First-principles data

[r2SCAN] F₃GaTa (Pm3̄m), in the VGaF₃ lattice: mean distance to the nearest neighbour = 2.228 Å, mean distance from the Ta site to its 6 nearest neighbours = 2.058 Å
[r2SCAN and r2SCAN+rVV10] InPS₃Se (P1) (remark: signs depend on the cell's orientation): Pockels coefficient (r52) = 4.83 pm/V, Pockels coefficient (r41) = 4.74 pm/V, Pockels coefficient (r63) = 4.44 pm/V, Pockels coefficient (r13) = 4.23 pm/V, Pockels coefficient (r23) = -4.21 pm/V, Pockels coefficient (r51) = 4.19 pm/V
[HSE06 + SOC] ordered ZnSnAs₀.₅P₁.₅ (C2), electrons in the conduction band: highest power factor over relaxation time (with a coefficient of at least 100 microvolt per K, 300 K) = 1.2 ×10¹⁰ W/(m K² s), highest power factor over relaxation time (with a coefficient of at least 100 microvolt per K, 600 K) = 55 ×10¹⁰ W/(m K² s)
[r2SCAN] HgPbP14 (Pnma): mean Bader charge (Hg) = 0.27 e, mean Bader charge (Pb) = 0.82 e, mean Bader charge (P) = -0.08 e
[r2SCAN with HSE06 band edges] OPYZn (R3̄m), antisite P on the O sublattice: transition level above valence band (0/-1) = 0.02 eV, transition level below conduction band (0/-1) = 2.02 eV
[PBEsol] B₄Lu₃Y (Cm): energy of formation = -0.43 eV per atom
[PBE0] β-N₄Si₃ (P6₃/m), vacancy on the Si sublattice complexed with an interstitial O atom (remark: v_Si–O_i can rearrange into a lower defect; v_Si can rearrange into a lower defect): binding energy (positive if they attract) (v_Si(-2) + O_i(-1) → v_Si–O_i(-3)) = 1.06 eV
[HSE06] CaO₅Te₂ (P2₁/c): net moment = 0.00 μB per atom
[PBEsol] Hf₂OZr (Cc): density of states within about 0.2 eV of the Fermi level = 0.353 states/eV per atom, shear modulus (Hill average) = 76.05 GPa, Young's modulus (Hill average) = 195.8 GPa, Poisson's ratio (Hill average) = 0.287, longitudinal speed of sound in a polycrystal = 4.740 km/s, transverse speed of sound in a polycrystal = 2.590 km/s
[HSE06 + SOC] CdSe (P6₃mc): undoped Seebeck coefficient with scattering by density of states (900 K) = -790 μV/K
[r2SCAN+rVV10] Cl₇InY₂ (Pnma): electrons per atom (filled shells, Y 4d) = 1.6, electrons per atom (filled shells, In 5s) = 2.0, band centre from the valence band top (filled shells, In 5s) = -1.34 eV, electrons per atom (filled shells, In 5p) = 0.6, electrons per atom (filled shells, Cl 3p) = 5.4, band centre from the valence band top (filled shells, Cl 3p) = -2.10 eV
[r2SCAN+rVV10] C₁₂H₁₂CoS (C2): electrons per atom (filled shells, Co 3d) = 7.7, band centre from the valence band top (filled shells, Co 3d) = -1.58 eV, electrons per atom (filled shells, C 2p) = 3.1, electrons per atom (filled shells, H 1s) = 0.7, band centre from the valence band top (filled shells, H 1s) = -7.15 eV, electrons per atom (filled shells, S 3p) = 4.3
[r2SCAN+rVV10] PSe₂Te₃Y₆ (C2/m): shear modulus = 41.5 GPa, Young's modulus = 105 GPa, Poisson ratio = 0.26, density = 5.85 g/cm³, hydrostatic bulk modulus = 74.4 GPa, universal anisotropy index = 1.4
[r2SCAN] Mg₂Na₃O₆Ru (C2/m): hole mass (at 5° from a) = 1.8 m_e, hole mass (at 5° from the normal to the ab plane) = 7.2 m_e, hole mass (along b) = 14 m_e
[PBEsol + SOC] Hg₂In₂Sr (I4/mmm): resistivity at 300 K (a) = 16 μΩ cm, resistivity at 300 K (c) = 39 μΩ cm
[vdW-DF-C09] LiTaIrAl (F-43m), (110) surface, 10.8 Å film: computed band gap = 0.00 eV
[r2SCAN] Cu2MgO4 (Imma): net moment = 0.00 μB per atom
[r2SCAN] InPt₄Zn₃ (I4/mmm) (remark: metallic, and in good metals electrons carry most of the heat): bulk over shear modulus = 2.80, longitudinal sound speed = 4.30 km/s, transverse sound speed = 2.12 km/s, mean sound speed = 2.38 km/s, Debye temperature = 287 K, minimum lattice thermal conductivity = 0.78 W/(m K)
[r2SCAN+rVV10] ClCs₂I₅Tc (I4mm): mean electron mass = 2.90 electron masses
[r2SCAN+U shifted to the HSE06 gap] tetragonal LiMnO₂: onset of direct absorption at 1 per μm = 3.57 eV, computed onset above band gap = 0.15 eV, direct absorption at 589 nm = 0.00 per μm, efficiency of an ideal solar cell 0.5 μm thick by direct absorption = 1.0 %
[HSE06 + SOC] Bi₂CaO₆Sn (R3), electrons in the conduction band: Seebeck coefficient at 600 K (doping 1e+18 per cm³) = -684 μV/K, Seebeck coefficient at 600 K (doping 1e+19 per cm³) = -486 μV/K, Seebeck coefficient at 600 K (doping 1e+20 per cm³) = -290 μV/K, Seebeck coefficient at 600 K (doping 1e+21 per cm³) = -110 μV/K
[r2SCAN] BeSnP2 (I-42d), at 300 K: lattice thermal conductivity = 36 W/(m K), isotopically pure lattice thermal conductivity = 42 W/(m K), lattice thermal conductivity in 100 nm grains = 9.2 W/(m K), lattice thermal diffusivity = 21 mm²/s, isochoric heat capacity = 1.70 MJ/(m³ K), heat capacity weighted anharmonic linewidth percent of frequency = 0.28
[r2SCAN] FeSbY₄ (C2/c): sizes of spin moments (with spin-orbit coupling, Y) = 0.27 μB, sizes of spin moments (with spin-orbit coupling, Fe) = 2.54 μB
[r2SCAN] Ni4PdCu4 (I4/mmm): mean Bader charge (Ni) = 0.01 e, mean Bader charge (Pd) = -0.40 e, mean Bader charge (Cu) = 0.09 e
[PBEsol + SOC] In₃Ir₂Y₃ (P6̄2m): superconducting gap = 0.19 meV, gap spread = 61 %, London penetration depth = 73 nm, coherence length = 280 nm, Sommerfeld coefficient with phonon enhancement = 19 mJ/(K² mol of formula units), states of both spins at Fermi level = 0.64 per eV per atom
[Boltzmann equation in the hybrid HSE06] Cu₂GaO₄Rh (P3̄m1), temperature: 300: mean lattice thermal conductivity in HSE06 at 300 K = 39.3 W/(m K), lattice thermal conductivity in its worst direction at 300 K by the Boltzmann equation in HSE06 = 35.27 W/(m K), ratio of the best direction's lattice thermal conductivity to the worst's at 300 K by the Boltzmann equation in HSE06 = 1.34, mean width of the phonons, as a share of their frequency, at 300 K by the Boltzmann equation in HSE06 = 1.16 %, share of the lattice thermal conductivity that is tunnelling between modes at 300 K by the Boltzmann equation in HSE06 = 0.48 %
[r2SCAN+rVV10] cubic ZnSe(100) deposited on rhombohedral LaCuO₂(011̄2): work of separation = 0.896 J/m², shortest distance across = 1.96 Å, interface dipole = 1.45 eV
[r2SCAN+rVV10] NaCl-type SZr: net moment = 0.00 μB per atom
[r2SCAN+rVV10] tetragonal Ag₂CdI₄ (I4̄2m): volume = 36.6 Å³ per atom
[r2SCAN] CTiV (Pnma): mean Bader basin volume (Ti) = 10.8 Å³, mean Bader basin volume (V) = 13.1 Å³, mean Bader basin volume (C) = 11.9 Å³
[r2SCAN+rVV10 shifted to the HSE06 gap] ordered Cs₀.₂₅Rb₀.₇₅Br (Pm3̄m): onset of direct absorption at 10 per μm = 6.31 eV, direct absorption at 589 nm = 0.00 per μm, efficiency of an ideal solar cell 0.5 μm thick by direct absorption = 0.0 %
[r2SCAN] CaGeIrO₆ (P3̄1c), 300 K: lattice thermal conductivity = 9.5 W/(m K), isotopically pure lattice thermal conductivity = 9.7 W/(m K), lattice thermal conductivity in 100 nm grains = 6.1 W/(m K), lattice thermal diffusivity = 3.9 mm²/s, isochoric heat capacity = 2.47 MJ/(m³ K), heat capacity weighted anharmonic linewidth percent of frequency = 1.2